Computed values

r2SCAN meta-GGA gives KFeCuAs$_2$ (I-4m2) a net magnetic moment of 0.00 μB/formula unit. r2SCAN meta-GGA predicts that Li$_{16}$Tl$_{15}$Zn$_{16}$AuS$_{32}$ (P1) has a magnetic moment of 0.00 μB/formula unit.